DFT results

VRu2Ga (Fm-3m) by LDA -> volume of the unit cell 205.8 Å³, number of atoms in the cell 16, volume per atom 12.86 Å³
rhombohedral Pb<sub>3</sub>MgSe<sub>2</sub>Te<sub>2</sub> (R3m) by r2SCAN -> volume of the unit cell (hexagonal axes) 717.7 Å³, number of formula units Z 3
tetragonal LaRe<sub>4</sub>Ge<sub>2</sub> (P4<sub>2</sub>/mnm) by r2SCAN -> cell volume V (14 atoms) 241.4 Å³
tetragonal ScCo<sub>5</sub>Al<sub>4</sub> (P4/mmm) by r2SCAN -> volume of the conventional unit cell (10 atoms) 121.5 Å³
Cd3ZnSe3Te (P3m1) by PBEsol -> cell volume V 225.4 Å³, number of formula units Z 1
tetragonal AgBiOSe (P4/nmm) by HSE06 -> unit-cell volume 151.7 Å³, number of atoms in the cell 8, volume per atom 18.96 Å³
Ag16BiGa7B8S32 (I-4) by HSE06 -> unit cell volume 2467 Å³, number of atoms in the cell 128, volume per atom 19.27 Å³
tetragonal EuAg<sub>8</sub>Hg<sub>15</sub>Ga<sub>8</sub>S<sub>32</sub> (P-4) by r2SCAN -> conventional cell volume (64 atoms) 1533 Å³, volume per atom 23.95 Å³
RhPtAl2 (P4/mmm) by r2SCAN -> conventional cell volume (Z = 1) 55.20 Å³
hexagonal V<sub>4</sub>InGeN<sub>2</sub> (P-6m2) by optB86b-vdW -> cell volume V 98.28 Å³, number of formula units Z 1
GaAl2P2Sb (Imm2) by PBEsol -> conventional cell volume (Z = 2) 274.6 Å³
monoclinic YBiIrSe<sub>5</sub> (C2/m) by r²SCAN+rVV10 -> volume of the unit cell 752.6 Å³, number of atoms in the cell 32, volume per atom 23.52 Å³
tetragonal KTlCr<sub>2</sub>F<sub>6</sub> (I422) by r²SCAN+U -> unit cell volume 300.8 Å³, number of atoms in the cell 20
Hf6V2Ge (C2/m) by r2SCAN -> conventional cell volume 1431 Å³, number of atoms in the cell 72
rhombohedral BaAu<sub>2</sub>Ni (R-3m) by MS-B86bl -> cell volume V (hexagonal axes) 290.5 Å³, number of atoms in the cell 12, volume per atom 24.20 Å³
CCl2OS (P21/c) by HSE06+D3(BJ) -> unit cell volume (20 atoms) 439.9 Å³
triclinic SrAuAg (P-1) by PET-OMAD-S (machine-learned potential) -> unit cell volume 144.0 Å³, number of formula units Z 2
LuAlO3 (Imma) by r2SCAN -> unit cell volume 199.0 Å³, number of atoms in the cell 20, volume per atom 9.950 Å³
rhombohedral MgB<sub>2</sub>N<sub>2</sub> (R-3m) by HSE06 -> cell volume (hexagonal axes, 15 atoms) 107.1 Å³
monoclinic Fe<sub>8</sub>Co<sub>2</sub>Ga (C2/m) by r2SCAN -> unit cell volume 258.3 Å³, number of atoms in the cell 22, volume per atom 11.74 Å³
monoclinic HfZrTaNbSn<sub>2</sub> (C2) by PET-OMat-S (machine-learned potential) -> unit cell volume 255.1 Å³, number of formula units Z 2
cubic AcPtP (P2<sub>1</sub>3) by r2SCAN -> volume of the conventional unit cell (Z = 4) 275.5 Å³
monoclinic GaAlS<sub>3</sub> (C2/m) by PBE -> cell volume V 390.7 Å³, number of atoms in the cell 20
tetragonal Mg<sub>5</sub>O<sub>4</sub>Te (P4/nmm) by r²SCAN+rVV10 -> unit cell volume (20 atoms) 269.8 Å³
monoclinic In<sub>2</sub>Ga<sub>7</sub>Te<sub>9</sub> (C2/m) by r²SCAN+rVV10 -> unit-cell volume 2487 Å³, number of atoms in the cell 72, volume per atom 34.54 Å³
monoclinic HAsO<sub>3</sub> (Cc) by r²SCAN+rVV10 -> cell volume V 373.6 Å³, number of atoms in the cell 40
trigonal TaNbSe<sub>2</sub>Cl<sub>2</sub> (P3m1) by r²SCAN+D4 -> volume of the unit cell 127.4 Å³, number of atoms in the cell 6, volume per atom 21.23 Å³
rhombohedral Ti<sub>2</sub>CN (R-3m) by rev-vdW-DF2 -> volume of the unit cell (hexagonal axes, Z = 3) 117.1 Å³, volume per atom 9.761 Å³
tetragonal LiCuBr<sub>2</sub> (I-42d) by r2SCAN -> unit-cell volume 379.4 Å³, number of formula units Z 4
monoclinic Y<sub>2</sub>Mg<sub>7</sub>S<sub>10</sub> (C2/m) by HSE06 -> conventional cell volume 745.6 Å³, number of formula units Z 2
PtNiCu4Ga4 (P4mm) by PW91 -> unit cell volume 137.7 Å³, number of atoms in the cell 10
trigonal KAl(SO<sub>4</sub>)<sub>2</sub> (P-3) by HSE06 -> volume of the unit cell (Z = 1) 160.1 Å³, volume per atom 13.34 Å³